Computed values

LiGaTeS in I212121, orthorhombic
functional: r²SCAN
formation enthalpy: -0.93 eV per atom

NaMoSi2O6 in C2/c, monoclinic
functional: HSE
formation enthalpy: -2.48 eV per atom

BaCu2As2 in I4/mmm
functional: r²SCAN
formation enthalpy: -0.62 eV per atom

(NO)(BrF4) in I4cm, tetragonal
functional: r²SCAN+D4
formation enthalpy: -0.80 eV per atom